DFT results

crystal & symmetry & system & functional & remark & conduction-band effective mass [mₑ] \\
\hline
Rb2HgSiSe4 & I-42m & - & r²SCAN+SOC & doubtful & 0.35 \\
Ca4Sb2S & I4/mmm & - & DFT-HSE06 & - & 0.31 \\
C12H10CdCl2N2O6 & P2_1/c & - & r²SCAN+rVV10 & - & 5.70 \\
NiPtO4 & P-3m1 & -1% uniaxial strain along [0001] & TM & doubtful: the gap is so narrow that the bands may be inverted & 1.15 \\
Na3Mn2SbS6 & C2/m & - & DFT-r2SCAN & - & 1.30 \\
PbAcO2Br & I4mm & - & r²SCAN+rVV10 & - & 0.44 \\
Ag2Bi2SeSF4 & Amm2 & - & DFT-PBEsol & - & 0.62 \\
Ba3SrO4 & Amm2 & - & rSCAN & - & 0.45 \\